Simulation summary

Compound  Space group  System  Functional  Remark  Result
AlCuTeS  I212121  electron transport  HSE06 with spin–orbit coupling  -  Seebeck coefficient S at T = 900 K and doping concentration 1e+18 cm⁻³ -468 μV/K; Seebeck coefficient S at T = 900 K and doping concentration 1e+19 cm⁻³ -275 μV/K; Seebeck coefficient S at T = 900 K and doping concentration 1e+20 cm⁻³ -115 μV/K
chalcopyrite copper gallium ditelluride  I-42d  -  r2SCAN with spin–orbit coupling  The undoped crystal's own electrons and holes change the coefficient by 10 μV/K or more up to 10¹⁹ per cm³ at 900 K, and the second set's often at heavier doping and lower temperature too. Those values hang on the gap, and on giving electrons and holes the same relaxation time. r2SCAN usually makes a gap too narrow. HSE06 gives these bands a gap of 1.18 eV  intrinsic a-axis thermopower at 600 K -276 μV/K; intrinsic a-axis thermopower at 900 K -173 μV/K; intrinsic Seebeck coefficient along the c axis at 600 K -218 μV/K; intrinsic Seebeck coefficient along the c axis at 900 K -106 μV/K
LuPo  P63/mmc  -  HISS  -  computed band-gap energy 0.00 eV
ordered W0.25Mo0.75  R-3m  -  r2SCAN meta-GGA  -  reflectivity at 450 nm 60 %; reflectivity at 550 nm 59 %; reflectivity at 633 nm 59 %; reflectivity at 650 nm 58 %